Ga2AsBi (P-4m2) by PET-OMAD-S (machine-learned potential) -> volume of the conventional unit cell (Z = 1) 87.59 Å³
RbCdHfF7 (Cmcm) by r²SCAN+rVV10 -> unit-cell volume (40 atoms) 630.0 Å³